{"compound": "TaNb2Al(110)", "space_group": "P4/mmm", "system": "9.5 Å thick layer", "method": "PBEsol+DMFT", "coefficient of the T-linear term in the electronic heat capacity [mJ/(mol K²)]": 8.208}
{"compound": "Cr3P", "space_group": "I-4", "method": "r2SCAN", "E above hull [meV atom⁻¹]": 49, "E_coh [eV atom⁻¹]": 3.72, "DOS(EF) [per eV per atom]": 0.24, "bare linear specific-heat coefficient γb [mJ/(mol K²)]": 2.24, "density [g/cm^3]": 6.01, "measured": "density 6.1 g/cm³ (tetragonal)"}
{"compound": "dimolybdenum boride (Mo2B)", "space_group": "I4/m", "method": "PBEsol with the coupling to phonons", "electronic heat capacity coefficient γel [mJ/(mol K²)]": 9.42, "measured": "Mo2B (I4/mcm): Sommerfeld coefficient 8.52 mJ/(mol K²)"}
{"compound": "Ca2YPt3", "space_group": "Cmmm", "method": "r2SCAN", "E above hull [meV atom⁻¹]": 24, "E_coh [eV atom⁻¹]": 5.30, "DOS(EF) [per eV per atom]": 0.38, "bare linear specific-heat coefficient γb [mJ/(mol K²)]": 5.28, "density [g/cm^3]": 9.95, "spin-orbit-corrected formation energy per atom [eV atom⁻¹]": -1.022}
{"compound": "C20H28AuS6", "space_group": "P-1", "method": "r²SCAN+rVV10", "E above hull [meV atom⁻¹]": 91, "E_coh [eV atom⁻¹]": 4.47, "DOS(EF) [per eV per atom]": 0.06, "bare linear specific-heat coefficient γb [mJ/(mol K²)]": 8.2, "density [g/cm^3]": 1.99, "spin-orbit-corrected formation energy per atom [eV atom⁻¹]": -0.078}
{"compound": "Sr3AgBiO6", "space_group": "R-3c", "method": "r2SCAN", "S_vib(50 K) [J/(mol K)]": 35, "S_vib(100 K) [J/(mol K)]": 104, "S_vib(200 K) [J/(mol K)]": 223, "S_vib(298 K) [J/(mol K)]": 312, "S_vib(600 K) [J/(mol K)]": 490, "S_vib(1000 K) [J/(mol K)]": 626}
{"compound": "Y3RuAl3Sn2", "space_group": "P-62m", "method": "r2SCAN", "E above hull [meV atom⁻¹]": 51, "E_coh [eV atom⁻¹]": 4.74, "DOS(EF) [per eV per atom]": 0.29, "bare linear specific-heat coefficient γb [mJ/(mol K²)]": 6.21, "density [g/cm^3]": 5.77, "spin-orbit-corrected formation energy per atom [eV atom⁻¹]": -0.749}
{"compound": "Y2Nb2GeSi", "space_group": "P4mm", "method": "r2SCAN", "E above hull [meV atom⁻¹]": 13, "E_coh [eV atom⁻¹]": 5.68, "DOS(EF) [per eV per atom]": 0.33, "bare linear specific-heat coefficient γb [mJ/(mol K²)]": 4.74, "density [g/cm^3]": 6.11}